First-principles data

(10-10)-oriented trigonal Co3GaTi2 surface in P-3m1, #164, film thickness 10.6 Å by WC => net spin moment 0.19 μ_B/atom
cubic C4Ta3Ti in Pm-3m, #221 by r2SCAN => ΔSC 0.80 meV, superconducting gap spread 37 %, London magnetic penetration depth 35 nm, superconducting coherence length 140 nm, electronic heat capacity coefficient renormalised by electron-phonon coupling 9.1 mJ/(K² mol of formula units), DOS at EF summed over both spin channels 0.29 per eV per atom